DFT results

With PBE, we obtain for D022 VNi3 [I4/mmm] a ΔHf of -0.25 eV atom⁻¹.

Calculations on KYTe2 [R-3m] with LDA yield a harmonic average of the effective mass of holes over crystal directions of 0.298 mₑ.